Ba₂LaSbO₆ (#148) by HSE (remark: without LO-TO splitting) -> highest Γ-point phonon frequency 734 cm⁻¹
PdRuGe (#216) by PET-OMat-S (machine-learned potential) (remark: without LO-TO splitting) -> highest Γ-point phonon frequency 243 cm⁻¹
ordered Ta₀.₂₅Nb₀.₇₅ (#123) by r²SCAN (remark: without LO-TO splitting) -> highest Γ-point phonon frequency 213 cm⁻¹
Ga₂BP₃ (#156) by GGA-PBE (remark: without LO-TO splitting) -> highest Γ-point phonon frequency 708 cm⁻¹
LaSCl (#129) by r²SCAN (remark: without LO-TO splitting) -> highest Γ-point phonon frequency 289 cm⁻¹
MgBe₂N₂ (#164), +0.5% uniaxial strain parallel to [0001] by GGA-PBEsol (remark: without LO-TO splitting) -> highest Γ-point phonon frequency 780 cm⁻¹
AlB2-type ZrB₂ (#191), (112̄0) plane strained biaxially by -1.6% by r²SCAN (remark: without LO-TO splitting) -> highest Γ-point phonon frequency 823 cm⁻¹
Rb4Sr2Sb2O (I4/mmm) by r²SCAN+rVV10 (remark: without LO-TO splitting) -> highest Γ-point phonon frequency 351 cm⁻¹